DFT (r2SCAN) run on monoclinic Ca4SeS3 (space group P2/c, monoclinic), at T = 300 K finished: median phonon mean free path for heat conduction = 54 nm, median phonon group velocity (heat-carrying modes) = 3.1 km s⁻¹, median relaxation time τ of the heat carriers = 17 ps
r2SCAN+SOC run on trigonal LaInTeO6 (space group P312, trigonal), conduction electrons finished: Seebeck coefficient (1e+18 cm⁻³ doping, 900 K) = -555 μV K⁻¹, Seebeck coefficient (1e+19 cm⁻³ doping, 900 K) = -358 μV K⁻¹, Seebeck coefficient (1e+20 cm⁻³ doping, 900 K) = -173 μV K⁻¹
DFT (r2SCAN) run on orthorhombic AgCdZn2 (space group Cmcm, orthorhombic) finished: V/N = 16.6 Å3/atom
DFT (r2SCAN) run on hexagonal KFe12Ge6 (space group P-62m, hexagonal) finished: calculated energy band gap = 0.00 eV